LDA run on CaNi2InZn2 in P-3m1 finished: lowest optical phonon frequency at Γ (imaginary shown as negative) = 101.3 cm-1
rev-vdW-DF2 run on 1T-TaSe2, +1% [1-100] uniaxial strain finished: lowest optical phonon frequency at Γ (imaginary shown as negative) = 147.8 cm-1
HSE06 run on rhombohedral intermetallic PdAu2Sn4 in R-3m, +3% [0001] uniaxial strain finished: lowest optical phonon frequency at Γ (imaginary shown as negative) = 28.61 cm-1
PET-OMAD-S (machine-learned potential) run on BaCuBi in P-6m2 finished: lowest optical phonon frequency at Γ (imaginary shown as negative) = 66.65 cm-1
HSE06 run on monoclinic Y2Sc2Se3S in Pm, ε_biax = -3% in the (001) plane finished: lowest optical phonon frequency at Γ (imaginary shown as negative) = 103.5 cm-1
PBEsol run on rhombohedral BaSrZnSi (barium strontium zinc silicide) in R3m finished: lowest optical phonon frequency at Γ (imaginary shown as negative) = 66.30 cm-1
PBEsol run on SiO2 in Pbca finished: lowest optical phonon frequency at Γ (imaginary shown as negative) = 204.3 cm-1, ⟨ε∞⟩ = 3.428, long-wavelength refractive index n∞ averaged over polarisation directions = 1.851; vs measured: SiO2 (amorphous): refractive index 1.46 (glass); SiO2 (phase not stated): electronic permittivity 2.3 (from n squared)
PBEsol run on cubic intermetallic MgYCuGa in F-43m finished: lowest optical phonon frequency at Γ (imaginary shown as negative) = 103.0 cm-1, λe-ph = 0.365, electron MFP at 300 K = 8.895 nm
HSE06 run on monoclinic Pb3Sn3SeS5 in Cm, ε_biax = -1.5% in the (100) plane finished: lowest optical phonon frequency at Γ (imaginary shown as negative) = 42.83 cm-1
r2SCAN run on tetragonal intermetallic Zr4PdHg in P4/mmm finished: lowest optical phonon frequency at Γ (imaginary shown as negative) = 69.19 cm-1
PBEsol run on CoPtCu10 in C2/m, at 6 GPa finished: lowest optical phonon frequency at Γ (imaginary shown as negative) = 102.0 cm-1
r2SCAN run on monoclinic Ag2Ga2S3Te in C2, ε_biax = +1.5% in the (001) plane finished: lowest optical phonon frequency at Γ (imaginary shown as negative) = 29.40 cm-1
r2SCAN run on rhombohedral AgIrS2 (silver iridium sulfide) in R3m, with the lattice vectors of KIrS2 finished: lowest optical phonon frequency at Γ (imaginary shown as negative) = -36.41 cm-1
SevenNet-l3i5 (machine-learned potential) run on rhombohedral intermetallic PtNi in R-3m, +1% biaxial strain in (11-20), no Poisson relaxation finished: lowest optical phonon frequency at Γ (imaginary shown as negative) = 127.3 cm-1
r2SCAN run on orthorhombic intermetallic Ti2AgAl3 in Cmmm, ε_biax = -1.5% in the (010) plane finished: lowest optical phonon frequency at Γ (imaginary shown as negative) = 120.5 cm-1
PBEsol run on trigonal Fe3As2 (iron arsenide) in P-3m1, with the lattice vectors of Ru3As2 (remark: doubtful) finished: lowest optical phonon frequency at Γ (imaginary shown as negative) = 88.25 cm-1